First-principles data

crystal  symmetry  functional  Pd quadrupolar coupling constant C$_Q$ (absolute value) [MHz]  highest-frequency Pd NQR line [MHz]  principal component of the electric field gradient at the indium site [×10²¹ V/m²]  η$_Q$(In)  In quadrupolar coupling constant C$_Q$ (absolute value) [MHz]  highest-frequency In NQR line [MHz]
tetragonal Gd$_2$Pd$_2$In  P4/mbm  r²SCAN  191  55.5  7.95  0.00  148  24.7